Computed values

| compound | symmetry | functional | result |
|---|---|---|---|
| La2(HPO3)3 | Pnma | DFT-r2SCAN | cell volume V 858.8 Å³; number of atoms in the cell 68 |
| CuZn3Te4 | P-43m | DFT-PBEsol | unit-cell volume 214.7 Å³; number of atoms in the cell 8 |
| antiperovskite Sc3InN | - | SevenNet-l3i5 (machine-learned potential) | unit cell volume (Z = 1) 89.63 Å³ |
| Ca4Sb2Te | I-42d | DFT-r2SCAN | volume of the conventional unit cell 853.2 Å³; number of atoms in the cell 28; volume per atom 30.47 Å³ |
| Sr5CdO6 | C2/m | DFT-r2SCAN | volume of the unit cell 394.0 Å³; number of atoms in the cell 24 |
| TmCr4Al8 | I4/mmm | DFT-PBE | unit-cell volume (26 atoms) 399.9 Å³; volume per atom 15.38 Å³ |
| In3BP2Sb2 | Cm | DFT-PBEsol | unit cell volume 402.5 Å³; number of atoms in the cell 16 |
| ScTiN2 | R-3m | DFT-r2SCAN | conventional cell volume (hexagonal axes) 123.6 Å³; number of formula units Z 3 |